When Mg2TiIr5B2 in P4/mbm is calculated with r2SCAN, the energy above the ground-state hull is 8 meV atom⁻¹, the E_coh per atom is 6.27 eV per atom, the total DOS at the Fermi energy is 0.21 per eV per atom, the band value of the electronic specific heat coefficient is 4.9 mJ/(mol K²), the D_calc is 13.59 g/cm³ and the formation energy E_f calculated with spin–orbit coupling (SOC) is -0.639 eV per atom. We ran r2SCAN on K4MgF5 in I4/m and found that its energy above the ground-state hull is 51 meV atom⁻¹, its E_coh per atom is 3.86 eV per atom, its total DOS at the Fermi energy is 0.11 per eV per atom, its band value of the electronic specific heat coefficient is 2.6 mJ/(mol K²) and its D_calc is 2.32 g/cm³. When Sr2PtBiN in P4/mmm is calculated with r2SCAN+rVV10, the energy above the ground-state hull is 55 meV atom⁻¹, the E_coh per atom is 4.33 eV per atom, the total DOS at the Fermi energy is 0.26 per eV per atom, the band value of the electronic specific heat coefficient is 3.05 mJ/(mol K²), the D_calc is 7.97 g/cm³ and the formation energy E_f calculated with spin–orbit coupling (SOC) is -0.853 eV per atom. We ran r2SCAN on Sr2Ni4SnAs3 in P-4m2 and found that its energy above the ground-state hull is 79 meV atom⁻¹, its E_coh per atom is 4.02 eV per atom, its total DOS at the Fermi energy is 0.58 per eV per atom, its band value of the electronic specific heat coefficient is 13.7 mJ/(mol K²), its D_calc is 6.98 g/cm³ and its formation energy E_f calculated with spin–orbit coupling (SOC) is -0.611 eV per atom. When MgZn6Ga6 in Immm is calculated with r2SCAN, the energy above the ground-state hull is 97 meV atom⁻¹, the E_coh per atom is 2.07 eV per atom, the total DOS at the Fermi energy is 0.28 per eV per atom, the band value of the electronic specific heat coefficient is 8.7 mJ/(mol K²) and the D_calc is 6.44 g/cm³. We ran r2SCAN on BaNi6Ga4 in P-6m2 and found that its energy above the ground-state hull is 140 meV atom⁻¹, its E_coh per atom is 3.99 eV per atom, its total DOS at the Fermi energy is 0.56 per eV per atom, its band value of the electronic specific heat coefficient is 14.4 mJ/(mol K²) and its D_calc is 7.97 g/cm³. When Tl3Ce2MnSe6 in C2/m is calculated with r2SCAN+rVV10, the energy above the ground-state hull is 25 meV atom⁻¹, the E_coh per atom is 4.20 eV per atom, the total DOS at the Fermi energy is 0.93 per eV per atom, the band value of the electronic specific heat coefficient is 26.3 mJ/(mol K²), the D_calc is 6.92 g/cm³ and the formation energy E_f calculated with spin–orbit coupling (SOC) is -1.217 eV per atom. We ran r2SCAN on IrPt3Ge4 in Pm and found that its energy above the ground-state hull is 2 meV atom⁻¹, its E_coh per atom is 5.42 eV per atom, its total DOS at the Fermi energy is 0.27 per eV per atom, its band value of the electronic specific heat coefficient is 5.04 mJ/(mol K²), its D_calc is 13.76 g/cm³ and its formation energy E_f calculated with spin–orbit coupling (SOC) is -0.431 eV per atom. We ran r2SCAN on Y3Mg2In4 in C2/m and found that its energy above the ground-state hull is 41 meV atom⁻¹, its E_coh per atom is 3.33 eV per atom, its total DOS at the Fermi energy is 0.50 per eV per atom, its band value of the electronic specific heat coefficient is 10.71 mJ/(mol K²) and its D_calc is 5.69 g/cm³. When AuZnGa in F-43m is calculated with r2SCAN, the energy above the ground-state hull is 0.0 meV atom⁻¹, the E_coh per atom is 2.79 eV per atom, the total DOS at the Fermi energy is 0.32 per eV per atom, the band value of the electronic specific heat coefficient is 2.28 mJ/(mol K²), the D_calc is 10.02 g/cm³ and the formation energy E_f calculated with spin–orbit coupling (SOC) is -0.236 eV per atom. When NbPd14Au in P4/mmm is calculated with r2SCAN, the energy above the ground-state hull is 24 meV atom⁻¹, the E_coh per atom is 4.36 eV per atom, the total DOS at the Fermi energy is 0.85 per eV per atom, the band value of the electronic specific heat coefficient is 32.2 mJ/(mol K²), the D_calc is 12.16 g/cm³ and the formation energy E_f calculated with spin–orbit coupling (SOC) is -0.160 eV per atom. When Sr3RuO6 in P21/c is calculated with r2SCAN, the energy above the ground-state hull is 25 meV atom⁻¹, the E_coh per atom is 5.20 eV per atom, the total DOS at the Fermi energy is 0.36 per eV per atom, the band value of the electronic specific heat coefficient is 8.5 mJ/(mol K²) and the D_calc is 5.25 g/cm³.